When B4N3P (P3m1) is calculated with GGA-PBEsol, the cell volume V (8 atoms) is 57.12 Å³.

When Mg6TeS5 (Pm) is calculated with GGA-PBEsol, the cell volume V is 289.3 Å³ and the number of atoms in the cell is 12.

We ran optB86b-vdW on niobium pentabromide (P-1, no. 2) and found that its cell volume V (Z = 2) is 367.0 Å³ and its volume per atom is 30.58 Å³.

When HfMo2N4 (Pnnm, no. 58) is calculated with r²SCAN, the cell volume V (Z = 2) is 157.5 Å³.

We ran MS0 on Zr3TaN (Pm-3m, no. 221) and found that its cell volume V (5 atoms) is 89.90 Å³.

When MgPbHg2Te4 (I-42m, no. 121) is calculated with DFT-LDA, the cell volume V is 574.1 Å³, the number of atoms in the cell is 16 and the volume per atom is 35.88 Å³.

We ran GGA-PBEsol on In3Al2As2Sb3 (Cm) and found that its cell volume V is 593.4 Å³ and its number of formula units Z is 2.

We ran r²SCAN on ThAsN (P4/nmm, no. 129) and found that its cell volume V (Z = 2) is 108.8 Å³ and its volume per atom is 18.14 Å³.

We ran r²SCAN on Mo4C (P-3m1, no. 164) and found that its cell volume V (5 atoms) is 69.60 Å³.

We ran r²SCAN on Pd2Ga (Pnma) and found that its cell volume V (Z = 4) is 175.3 Å³.

When IrCu2Zn (P4/nmm, no. 129) is calculated with r²SCAN, the cell volume V is 101.5 Å³, the number of atoms in the cell is 8 and the volume per atom is 12.69 Å³.

We ran r²SCAN+rVV10 on C12H28Cl2CuN4O2 (P-1) and found that its cell volume V is 397.4 Å³ and its number of atoms in the cell is 49.

When Zr4Bi5P3 (Pm) is calculated with DFT-LDA, the cell volume V (12 atoms) is 280.2 Å³.

We ran BLYP on Rb5Li6B11O22 (C2, no. 5) and found that its cell volume V (88 atoms) is 1162 Å³.

We ran r²SCAN on WRe (Cmmm) and found that its cell volume V is 60.99 Å³ and its number of atoms in the cell is 4.

We ran r²SCAN on NiTeSe (Pmn21) and found that its cell volume V (6 atoms) is 126.3 Å³ and its volume per atom is 21.05 Å³.

We ran r²SCAN on In4P2BiSb (Pm, no. 6) and found that its cell volume V (8 atoms) is 247.6 Å³.

We ran revPBE on B2 NbRu (Pm-3m) and found that its cell volume V is 32.36 Å³, its number of atoms in the cell is 2 and its volume per atom is 16.18 Å³.

When AlAg (R-3m) is calculated with r²SCAN, the cell volume V (hexagonal axes, 6 atoms) is 98.54 Å³ and the volume per atom is 16.42 Å³.

We ran r²SCAN on Zr3TiCu2 (Fd-3m) and found that its cell volume V is 1737 Å³ and its number of atoms in the cell is 96.

When ErAu (Cmcm, no. 63) is calculated with GGA-PBEsol, the cell volume V (Z = 4) is 186.2 Å³.

When TiNbGe (P4/nmm, no. 129) is calculated with r²SCAN, the cell volume V is 98.04 Å³ and the number of atoms in the cell is 6.

We ran DFT-LDA on AlGa2N3 (P3m1, no. 156) and found that its cell volume V (Z = 1) is 64.97 Å³ and its volume per atom is 10.83 Å³.

When ScNiPdSi3 (I4/mmm) is calculated with r²SCAN, the cell volume V is 358.8 Å³ and the number of atoms in the cell is 24.

We ran r²SCAN on magnesium monohydride (P-3m1, no. 164) and found that its cell volume V is 49.56 Å³, its number of formula units Z is 2 and its volume per atom is 12.39 Å³.

We ran r²SCAN+rVV10 on Rb2Ac2SeS3 (R3m) and found that its cell volume V (hexagonal axes) is 799.2 Å³ and its number of formula units Z is 3.

When TlSe-type TlInTe2 (I4/mcm) is calculated with PET-OMat-S (machine-learned potential), the cell volume V (Z = 4) is 558.6 Å³.

When Ga4SbAs3 (P-43m) is calculated with PET-MAD-S 1.6 (machine-learned potential), the cell volume V is 194.4 Å³ and the number of formula units Z is 1.

We ran GGA-PBEsol on SrCaPt6Ga4 (P6/mmm, no. 191) and found that its cell volume V is 213.6 Å³, its number of formula units Z is 1 and its volume per atom is 17.80 Å³.

We ran DFT-LDA on SrMg2PtGa (I4mm, no. 107) and found that its cell volume V is 218.2 Å³ and its number of formula units Z is 2.

We ran GGA-PBEsol on titanium orthosilicate (Fmmm, no. 69) and found that its cell volume V (48 atoms) is 1014 Å³.

We ran r²SCAN on LaCo2Al2 (I4/mmm, no. 139) and found that its cell volume V is 174.9 Å³, its number of formula units Z is 2 and its volume per atom is 17.49 Å³.